{"compound": "ordered Si0.3125Ge0.6875", "space_group": "Pm", "method": "SevenNet-l3i5 (machine-learned potential)", "unit cell volume [Å³]": 362.5, "number of atoms in the cell": 16}
{"compound": "Sn2Mo3Ge5", "space_group": "I-4m2", "method": "SCAN", "cell volume V (20 atoms) [Å³]": 470.2}